With PBEsol + spin-orbit coupling, we obtain for BaZnSn (space group P6₃/mmc) a resistivity at 300 K (a) of 55 μΩ cm and a resistivity at 300 K (c) of 200 μΩ cm.